Computed values

FeWTa2 in Fm-3m was studied in DFT-r2SCAN, where its avg. Bader charge (Ta) equals 0.78 e, its avg. Bader charge (W) equals -1.05 e and its avg. Bader charge (Fe) equals -0.51 e.

Within r2SCAN+rVV10, VRb3Te2Se2 in Fmm2 is found to have an avg. Bader charge (Rb) of 0.79 e, an avg. Bader charge (V) of 1.35 e, an avg. Bader charge (Te) of -0.96 e and an avg. Bader charge (Se) of -0.91 e.

Within r2SCAN+rVV10, MgGe2Br6 in C2/m is found to have an avg. Bader charge (Mg) of 1.71 e, an avg. Bader charge (Ge) of 1.00 e and an avg. Bader charge (Br) of -0.62 e.

Within DFT-r2SCAN, Th4Ge3N2 in C2/m is found to have an avg. Bader charge (Th) of 1.99 e, an avg. Bader charge (Ge) of -1.50 e and an avg. Bader charge (N) of -1.72 e.

Within DFT-r2SCAN, LiIn3F6 in Fm-3m is found to have an avg. Bader charge (Li) of 0.93 e, an avg. Bader charge (In) of 1.35 e and an avg. Bader charge (F) of -0.83 e.

Within r2SCAN+U, NiNa2O2 in Cmc21 is found to have an avg. Bader charge (Na) of 0.85 e, an avg. Bader charge (Ni) of 0.86 e and an avg. Bader charge (O) of -1.28 e.

Within r2SCAN+rVV10, osmium hexafluoride in Pnma is found to have an avg. Bader charge (Os) of 3.03 e and an avg. Bader charge (F) of -0.50 e.

Ba2Ca2Bi2Se in I4/mmm was studied in r2SCAN+rVV10, where its avg. Bader charge (Ba) equals 1.32 e, its avg. Bader charge (Ca) equals 1.40 e, its avg. Bader charge (Bi) equals -1.95 e and its avg. Bader charge (Se) equals -1.53 e.